First-principles data

Bi2SbGaS6 (R3m), at 6 GPa
functional: SevenNet-l3i5+D3(BJ) (machine-learned potential)
average volume per atom: 20.7 Å³/atom

MgIn2Se4 (I-4)
functional: DD-RSH-CAM
theoretical largest gap near EF: 2.805 eV
theoretical HOMO-LUMO gap: 2.805 eV

β-B2O3, substitutional fluorine impurity at the oxygen site, 4a site (0, 0.25, 0.93), most favorable growth conditions for the defect
functional: r²SCAN with HSE06 band edges
remark: further charges may be stable
E_form (EF at midgap): 2.11 eV

CaB2C6 (Fmm2), for T = 600 K
functional: r2SCAN meta-GGA
ω at 50% κph accumulation (100 nm grains): 597 cm^-1
ω at 90% κph accumulation (100 nm grains): 984 cm^-1